First-principles data

NaScTe₂ (R3̄m, #166) / r2SCAN+rVV10 / unit cell volume (hexagonal axes, Z = 3): 341.4 Å³
Ca2Ti2SnO8 (C2/m) / HSE06 hybrid DFT / conventional cell volume (Z = 2): 335.4 Å³
AgGaInNaTe₄ (I4̄, #82) / GGA-PBEsol / unit-cell volume: 530.4 Å³ / number of atoms in the cell: 16
Ni₃Pd (R3̄m, #166) / MEAM (force field) / volume of the unit cell (hexagonal axes, Z = 3): 145.6 Å³
Hg₅S₃Se₂ (R3m, #160) / GGA-PBEsol / volume of the unit cell (hexagonal axes): 806.7 Å³ / number of atoms in the cell: 30 / volume per atom: 26.89 Å³
ZrAl3-type MgPd₃ / r2SCAN meta-GGA / cell volume V: 243.0 Å³ / number of formula units Z: 4
In₂N₃Y (Cmc2₁, #36) / r2SCAN meta-GGA / unit cell volume (Z = 4): 392.9 Å³
CsPd₂Rb₃Se₄ (Cm, #8) / r2SCAN meta-GGA / unit cell volume: 609.0 Å³ / number of formula units Z: 2 / volume per atom: 30.45 Å³
S₂Ti (P4₂/nmc, #137) / HSE06+D3(BJ) / conventional cell volume: 136.0 Å³ / number of atoms in the cell: 6
AsCdP₃Pb₂Zn (P1, #1) / r2SCAN meta-GGA / unit cell volume: 208.9 Å³ / number of formula units Z: 1 / volume per atom: 26.11 Å³
MgB50C2 (P-42m) / r2SCAN meta-GGA / unit cell volume (Z = 1): 389.5 Å³ / volume per atom: 7.350 Å³
In2BSb2As (Imm2) / r2SCAN meta-GGA / cell volume V: 319.8 Å³ / number of formula units Z: 2 / volume per atom: 26.65 Å³
Nb₅S₁₂TaZr₂ (P1, #1) / PET-MAD-S 1.6 (machine-learned potential) / unit cell volume: 425.9 Å³ / number of formula units Z: 1
HfOTi₃ (Pm3̄m, #221) / r2SCAN+rVV10 / cell volume: 74.65 Å³ / number of formula units Z: 1
HfO₂ (Pca2₁, #29) / r2SCAN meta-GGA / unit cell volume (Z = 4): 133.6 Å³ / volume per atom: 11.13 Å³
TiNbN4 (Cmcm) / r2SCAN meta-GGA / volume of the unit cell (24 atoms): 272.4 Å³
AsCuSiZr (P4/nmm, #129) / GGA-PBE / unit cell volume (8 atoms): 132.3 Å³
CsRbAg6Se4 (Cm) / r2SCAN meta-GGA / cell volume: 620.7 Å³ / number of formula units Z: 2 / volume per atom: 25.86 Å³
Co₂LiNiO₄ (Imma, #74) / r2SCAN+U / unit-cell volume (32 atoms): 289.6 Å³
MgPb₃Se₂Te₂ (R3m, #160) / GFN1-xTB (tight binding) / unit cell volume (hexagonal axes): 628.7 Å³ / number of atoms in the cell: 24
AlCoGaPd (P4mm, #99) / GGA-PBE / unit cell volume: 53.38 Å³ / number of formula units Z: 1
BC₂Si (P4̄m2, #115) / r2SCAN meta-GGA / unit cell volume: 34.12 Å³ / number of formula units Z: 1 / volume per atom: 8.530 Å³
Ag₈SbSn₂ (C2/m, #12) / MACE-MPA-0 (machine-learned potential) / unit cell volume: 463.2 Å³ / number of atoms in the cell: 22
Al₇BSb₈ (Imm2, #44) / r2SCAN meta-GGA / cell volume: 944.1 Å³ / number of atoms in the cell: 32